DFT results

crystal, symmetry, method, remark, result
orthorhombic Zn6Au6Sr, "Immm, No. 71", r2SCAN, -, volume of the unit cell 444.9 Å³; number of atoms in the cell 26; volume per atom 17.11 Å³
hexagonal Fe3Y2Si, "P6_3/mmc, No. 194", r2SCAN, doubtful, volume of the unit cell 202.3 Å³; number of atoms in the cell 12; volume per atom 16.85 Å³
tetragonal ordered Mg1.5Zn1.5BN3, "I4mm, No. 107", r2SCAN, -, volume of the unit cell (28 atoms) 292.2 Å³; volume per atom 10.43 Å³
hexagonal In3IrCa3Ge2, "P-62m, No. 189", r2SCAN, -, volume of the unit cell 204.9 Å³; number of formula units Z 1
In4SbAs3, P-43m, CHGNet 0.3.0 (machine-learned potential), -, volume of the unit cell (8 atoms) 249.3 Å³; volume per atom 31.16 Å³
SrCo4Si6, I-42m, r2SCAN, -, volume of the unit cell (Z = 2) 308.4 Å³
hexagonal Ga3In3PtGe2, "P-62m, No. 189", r2SCAN, -, volume of the unit cell 179.5 Å³; number of formula units Z 1
tetragonal Ni2MnScSb2, "I-42d, No. 122", r2SCAN, -, volume of the unit cell (24 atoms) 433.9 Å³; volume per atom 18.08 Å³
ZrSiGe2, P3m1, PET-OMat-S (machine-learned potential), -, volume of the unit cell (8 atoms) 168.9 Å³; volume per atom 21.11 Å³
alpha-Sn, Fd-3m, r2SCAN, -, volume of the unit cell (8 atoms) 283.1 Å³
tetragonal TiNbCa2O6, "P4/mmm, No. 123", SevenNet-l3i5 (machine-learned potential), -, volume of the unit cell 125.6 Å³; number of formula units Z 1
monoclinic WO3, "P2, No. 3", r2SCAN, -, volume of the unit cell 343.2 Å³; number of formula units Z 6